Computed values

alpha-WB (I4_1/amd) by PBE0 -> formation energy -0.39 eV per atom [lab value: formation enthalpy -17 kcal/mol (298 K)]
Zn2V4O9 (P-1) by r²SCAN+U -> elastic stiffness C44 80.1 GPa, elastic stiffness C55 68.5 GPa, elastic stiffness C66 88.7 GPa, elastic stiffness C14 11.7 GPa, elastic stiffness C15 -9.6 GPa, elastic stiffness C16 4.1 GPa
amorphous hafnium yttrium silicon oxide (Hf0.6Y0.34Si0.06O1.83) by r²SCAN+rVV10 (remark: a learned potential made the glass) -> harmonic phonon specific heat at 500 K 0.375 J g⁻¹ K⁻¹, harmonic phonon specific heat at 600 K 0.387 J g⁻¹ K⁻¹
ScSnSe3 (Cmc2_1) by r²SCAN with spin–orbit coupling (remark: The undoped crystal's own electrons and holes change the coefficient by 10 μV/K or more up to 10²¹ per cm³ at 300 K, up to 10²¹ at 600 K and up to 10²¹ at 900 K, and the second set's often at heavier doping and lower temperature too. Those values, of which some even have their sign reversed, hang on the overlap, and on giving electrons and holes the same relaxation time. r2SCAN can close a real gap. HSE06 gives these bands no gap) -> Seebeck coefficient S_c of the undoped material at room temperature 1 uV/K, Seebeck coefficient S_c of the undoped material at 600 K 1 uV/K, Seebeck coefficient S_c of the undoped material at 900 K 0 uV/K
Ba2PbTe3 (P-3m1) by hybrid DFT (HSE06) -> lattice parameter a 4.860 Å, unit-cell edge length c 11.89 Å, mass density 5.903 g/cc, mean nearest-neighbour (NN) spacing 3.410 Å, shortest Te–neighbor distance in the first coordination shell 3.331 Å, maximum distance from Te to its first-shell neighbors 3.492 Å
(100)-oriented LaCuAlSi2 surface (I-4m2), 4.1 Å film by WC (remark: doubtful: it includes the strain energy of another functional's geometry) -> specific surface energy 1.40 J/m^2
K6OTe2 (P-3m1) by r²SCAN+rVV10 -> m_n* parallel to the (001) plane 0.35 mₑ, electron m* (∥ c) 0.33 mₑ
BiZnIn2O6 (R3) by DFT (r2SCAN) -> magnitude of the Zn quadrupole coupling constant 7.38 MHz, highest nuclear quadrupole resonance frequency of zinc 2.21 MHz